As measured, CaMgSi2O6 (C2/c) has a formation enthalpy of -3198.6 kJ/mol (diopside, 298 K, converted from high-temperature calorimetric value, calorimetry).
Task: estimate the DFT-r2SCAN result for CaMgSi2O6 (calcium magnesium metasilicate) (No. 15).
Answer: formation energy -3.11 eV per atom

Q: What does r²SCAN+rVV10 give for BaRbAsSe4 (No. 11)?
A: The electron mass (along b) is 0.39 m_e, the electron mass (at 17° from c) is 1.0 m_e and the electron mass (at 17° from the normal to the bc plane) is 2.1 m_e.

Task: estimate the MACE-MPA-0 (machine-learned potential) result for K3RbSn2As4 (Cm).
Answer: formation energy -0.42 eV per atom

Q: What does DFT (LDA) give for Ca4MgTe5 (Immm) (+1% biaxial strain in the (001) plane)?
A: The volume is 29.9 Å³ per atom.

Task: estimate the r²SCAN+rVV10 result for CuLaSrSe3 (No. 63).
Answer: quadrupole coupling size (La) 13.3 MHz, highest NQR line (La) 2.81 MHz, field gradient Vzz (Cu) -1.25 ×10²¹ V/m², field gradient's asymmetry (Cu) 0.48, quadrupole coupling size (Cu) 6.67 MHz and highest NQR line (Cu) 3.46 MHz

Q: What does HSE03 give for Co3Rh(0001) surface (No. 194) (4.1 Å thick film) (remark: doubtful: the cells may be in different spin or electronic states, so their differences needn't come from the stated change)?
A: The density of states within about 0.2 eV of the Fermi level is 0.521 states/eV per atom, the spin polarisation near the Fermi level is -43.32 % and the largest spin moment on one atom is 2.227 μB.

Q: What does r²SCAN+rVV10+SOC give for neutral antisite In on the Hf sublattice (next to 2 Hf, 2 In and 10 Zn) in InZn3Hf2 (No. 69) (cell size N_atoms = 36)?
A: The density of states within about 0.4 eV of the Fermi level is 0.414 states/eV per atom.

Task: estimate the HSE06+D3 result for CdEr2S4 spinel.
Answer: formation energy -1.93 eV per atom